We ran r2SCAN+rVV10 on SiP (R3m) and found that its net spin moment is 0.00 Bohr magnetons per atom.
When LaPd2B2C (I4/mmm) is calculated with DFT (r2SCAN), the net spin moment is 0.00 Bohr magnetons per atom.
We ran r2SCAN+rVV10 on PaI2Br2 (Pbam, No. 55) and found that its net spin moment is 0.20 Bohr magnetons per atom.
We ran r2SCAN+rVV10 on Ca2Bi (P4/nmm, No. 129) and found that its net spin moment is 0.33 Bohr magnetons per atom.
When Hf3ZrN (Pm, No. 6) is calculated with DFT (r2SCAN), the net spin moment is 0.00 Bohr magnetons per atom.
When TaCoNiPt (Pmmm, No. 47) is calculated with DFT (r2SCAN), the net spin moment is 0.00 Bohr magnetons per atom.
We ran DFT (r2SCAN) on FeRh5In4 (P4/mmm, No. 123) and found that its net spin moment is 0.00 Bohr magnetons per atom.
We ran r2SCAN+U on Ba2MgMo4(P2O7)4 (P1) and found that its net spin moment is 0.14 Bohr magnetons per atom.
When Mo3Co4Sn2 (P-3m1) (+3.38% shear strain between [1-100] and [0001]) is calculated with r2SCAN+rVV10, the net spin moment is 0.81 Bohr magnetons per atom.
When Ni7Ag (Fm-3m) is calculated with SCAN, the net spin moment is 0.62 Bohr magnetons per atom.
We ran DFT (r2SCAN) on Pu3SnH (Pm-3m) and found that its net spin moment is 3.75 Bohr magnetons per atom.
We ran DFT (r2SCAN) on TiPd2 (I4/mmm) and found that its net spin moment is 0.00 Bohr magnetons per atom.